Computed values

strontium disilicide (SrSi₂) [No. 212] | PET-OMAD-S (machine-learned potential) | volume of the unit cell: 273.3 Å³ | number of formula units Z: 4
SnSi₅N₈ [No. 6] | PET-OMAD-S+D3(BJ) (machine-learned potential) | volume of the unit cell: 155.8 Å³ | number of formula units Z: 1 | volume per atom: 11.13 Å³
Cd₃ZnBa₄O₄S₄ [No. 8] | SevenNet-0+D3(BJ) (machine-learned potential) | volume of the unit cell: 752.1 Å³ | number of formula units Z: 2
Ni₂La₂Te [No. 166] | r2SCAN meta-GGA | volume of the unit cell (hexagonal axes): 376.9 Å³ | number of atoms in the cell: 15
rock-salt InN [Fm-3m] | r2SCAN meta-GGA | volume of the unit cell: 101.0 Å³ | number of formula units Z: 4
Pb2Sn4S3Se3 [Pm] | DFT-LDA | volume of the unit cell: 298.1 Å³ | number of formula units Z: 1
In₃AgSb₂Te₂ [No. 115] | optB88-vdW | volume of the unit cell: 291.3 Å³ | number of atoms in the cell: 8
BaCaSn [Pnma] | PET-MAD-S 1.6 (machine-learned potential) | volume of the unit cell: 455.6 Å³ | number of atoms in the cell: 12
KPtIn6 [P4/mmm] | r2SCAN meta-GGA | volume of the unit cell (8 atoms): 212.2 Å³ | volume per atom: 26.52 Å³
LaRuAuGa2 [P4/nmm] | HSEsol | volume of the unit cell (10 atoms): 194.6 Å³
RhTeS₂ [No. 12] | r2SCAN meta-GGA | volume of the unit cell (Z = 2): 169.5 Å³
VZrHfTe₂ [No. 107] | r2SCAN+D4 | volume of the unit cell: 241.7 Å³ | number of atoms in the cell: 10